First-principles data

According to r2SCAN0, K3Ca2SbO6 (C2/m) has a theoretical band gap of 5.76 eV.
At the r2SCAN meta-GGA level, Hf6Zn6N (Fd-3m, cubic) (remark: the magnetic order is undecided) shows a largest local moment of 0.07 Bohr magnetons, a saturation magnetisation μ_0M_s of 0.07 T, an abs(P(E_F)) of 22 % and a ferromagnetic stabilization energy relative to the lowest competing magnetic order of 2 meV per magnetic atom.
At the TM level, Rb2SrCaAsP (Pm, monoclinic) shows a directionally averaged hole effective mass (harmonic mean) of 1.077 m_0.
According to DFT-LDA, Na2CoNiO4 (C2/m, monoclinic) (shear strain of +3.6% between the [100] and [010] directions) has a net spin moment of 0.00 Bohr magnetons per atom.
According to r2SCAN+D3(BJ), InAsS3 (C2/m, monoclinic) (with the lattice vectors of InSbS3) has a frequency of the lowest Γ-point optical mode (negative values denote imaginary frequencies) of -155.0 cm-1.
At the SevenNet-0 (machine-learned potential) level, Sc6In2ON (P4/mmm, tetragonal) shows a frequency of the lowest Γ-point optical mode (negative values denote imaginary frequencies) of 39.84 cm-1.
According to r2SCAN meta-GGA, EuSi6 (Cmcm) has a Eu 5d electron count per atom (filled states) of 1.6, an occupied Eu 5d band center relative to the Fermi level of -4.84 eV, a Eu 4f electron count per atom (filled states) of 6.9, an occupied Eu 4f band center relative to the Fermi level of -0.73 eV, a Si 3p electron count per atom (filled states) of 2.8 and an occupied Si 3p band center relative to the Fermi level of -4.53 eV.
According to r2SCAN with HSE06 band edges, the point defect H_i in chernovite (yttrium arsenate) has a zero-phonon line energy E_ZPL for capture of a hole by the defect with charge -1 of 3.94 eV, a Franck-Condon shift d_FC for capture of a hole by a center of charge -1 of 1.39 eV, a mean phonon energy E_ph for capture of a hole by the -1 charge state of 56 meV, a lower bound on the Huang–Rhys factor S for hole capture in charge state -1 of 24.8, a classical NMP hole-capture barrier (initial charge state -1) of 1.17 eV and a luminescence peak if a centre of charge -1 captures a hole radiatively of 2.55 eV.
According to HSE06 hybrid DFT, TaV(PO4)3 (R3c) has a theoretical lowest direct bandgap of 2.66 eV and a theoretical band gap with SOC of 2.64 eV.
At the r2SCAN meta-GGA level, V2Rh3Ir3 (Amm2, orthorhombic) shows an interband ε_2 at 3 eV of 32 and an interband ε_2 at 5 eV of 8.9.
According to r2SCAN+rVV10, GaSiTe (R-3m, rhombohedral) has a modulus of rigidity (G) of 24.8 GPa, an E of 60.2 GPa, a Poisson ratio of 0.22, a ρ of 4.69 g/cm³, a hydrostatic bulk modulus of 30.8 GPa and a universal elastic anisotropy index of 1.8.
According to DFT (PBEsol), vanadium incorporated on the Co sublattice in D019 WCo3 (P63/mmc, hexagonal) (1/18 substitution) (remark: doubtful) has a total spin moment per cell of 2.122 Bohr magnetons.
At the r2SCAN+rVV10 with HSE06 band edges level, C2/m Al2O3(100) grown on Pm-3m BaSnO3(100) shows a valence band discontinuity ΔE_v (positive if higher in the film) of -0.256 eV and a conduction band discontinuity ΔE_c (positive if higher in the film) of 3.80 eV.
According to r2SCAN meta-GGA, Y4Mg3In14Sn3N24 (P3, trigonal) has a phonon mean free path at 50% cumulative lattice thermal conductivity at 300 K (BTE, r2SCAN) of 79.5 nm and a 4ph scattering rate Γ_4ph normalised by the total rate for heat-carrying modes at 300 K (BTE with r2SCAN force constants) of 5.0 %.
According to HSE06 hybrid DFT, Hf3Pd4Sb4 (I-42m, tetragonal) has a theoretical band gap of 0.78 eV.
At the r2SCAN meta-GGA level, Sc4PdCu3 (P4/mmm, tetragonal) shows a mean atomic volume of 17.2 Å³ per atom.
At the r2SCAN meta-GGA level, ZnPtF5 (C2/c) shows a hull distance of 133 meV/atom, an atomisation energy per atom of 3.47 eV/atom, a ρ of 5.97 g/cm³ and a ΔE_f with SOC of -1.834 eV/atom.
According to rVV10, 3R-niobium disulfide (-1% biaxial strain parallel to (0001)) has a frequency of the lowest Γ-point optical mode (negative values denote imaginary frequencies) of 207.1 cm-1.
According to HSE06 hybrid DFT, the point defect In_Sb in CaPt7Sb2P2 (I4/mmm, tetragonal) (1/4 substitution) has an energy of substitution of 0.06 eV.
At the r2SCAN meta-GGA level, brannerite cadmium metavanadate shows a theoretical band gap of 2.57 eV.
According to DFT (PBEsol), LaHO2 (P21/m) (remark: without LO-TO splitting) has a highest phonon wavenumber at q = 0 (without LO–TO splitting) of 3658 cm-1.
According to HSE06 hybrid DFT, the point defect Vac_Be in beryllium carbide (Fm-3m, cubic) has a (-/0) thermodynamic transition level above the valence band edge of 0.05 eV, a (-/0) thermodynamic transition level below the conduction band edge of 1.86 eV, a (2-/-) thermodynamic transition level above the valence band edge of 0.19 eV and a (2-/-) thermodynamic transition level below the conduction band edge of 1.72 eV.
At the r2SCAN meta-GGA level, Ni3Cu (Pmmn, orthorhombic) shows a Drude plasma energy ħΩ_p of 5.60 eV, a root-mean-square Fermi velocity of 3.88 ×10⁵ m/s, a ρλ of 8.45 ×10⁻¹⁶ Ω m², a smallest principal plasma frequency of 5.43 eV, a highest plasma frequency ω_p in any direction of 5.88 eV and a resistivity–mean free path product along the best axis of 7.59 ×10⁻¹⁶ Ω m².
According to r2SCAN+rVV10, Ba2U3S9 (C2/c, monoclinic) has a hull distance of 50 meV/atom, an atomisation energy per atom of 5.47 eV/atom, a ρ of 5.39 g/cm³ and a ΔE_f with SOC of -1.904 eV/atom.
At the HSE06 hybrid DFT level, the (001) surface of YSnF7 (P21) (ending in F over 2 F, from the bulk band edges) shows a surface ionization energy of 12.07 eV.
According to r2SCAN meta-GGA, PdAg2Zn (P4/mmm) has a wavelength of the reflectance dip of 400 nm and a reflectance at the dip minimum of 52 %.
At the PET-OMat-S (machine-learned potential) level, NaLi2BiCl6 (R3) shows a frequency of the lowest Γ-point optical mode (negative values denote imaginary frequencies) of 64.23 cm-1.
At the r2SCAN+rVV10 level, CsNaZnCl4 (P21/m, monoclinic) shows a hull distance of 21 meV/atom, an atomisation energy per atom of 3.19 eV/atom and a ρ of 3.08 g/cm³.
At the r2SCAN+U shifted to the HSE06 gap level, Sr2MnHfO6 (P4/mmm) shows a n_⊥c (λ = 589 nm) of 2.95 and a c-axis refractive index at 589 nm of 2.33.
At the r2SCAN+rVV10 shifted to the HSE06 gap level, SrN2Br2 (C2/m, monoclinic) shows a threshold energy for direct absorption of 1 per micrometer of 6.47 eV, a theoretical onset–gap separation (E_onset − E_gap) of 0.13 eV, a threshold energy for direct absorption of 10 per micrometer of 6.79 eV, an absorption coefficient at 589 nm from direct transitions of 0.00 per μm and a η_max of an ideal 0.5 μm thick solar cell (direct transitions only) of 0.0 %.
According to r2SCAN meta-GGA, Ba3Fe2IrO9 (P63mc) has a Curie temperature T_C of 421 K, a T_MFA of 906 K, a Curie–Weiss θ of -965 K and a bandwidth of spin-wave excitations of 127 meV.
At the r2SCAN meta-GGA level, orthorhombic MoRuP (001) (Mo termination above P) shows a WF of 4.39 eV.